Simulation summary

* ordered NiGe0.25Si0.75 in Pmm2: MACE-MPA-0 (machine-learned potential) (remark: doubtful: it relaxed to a cell whose proportions differ from the given one's by over 8%) unit cell volume (8 atoms) 95.68 Å³
* Ag3Au2 in I4/mmm: r²SCAN+rVV10 unit-cell volume (Z = 2) 170.1 Å³
* LaGdCuTiO6 in P21/m: r²SCAN+U unit-cell volume (Z = 2) 242.6 Å³
* Hg2TeS in P1: PBEsol unit-cell volume 321.4 Å³, number of formula units Z 3